## KLiTe (P4/nmm)
r2SCAN+rVV10 results
average atomic basin volume of potassium from Bader analysis: 23.4 Å³
average atomic basin volume of lithium from Bader analysis: 4.1 Å³
average atomic basin volume of tellurium from Bader analysis: 60.8 Å³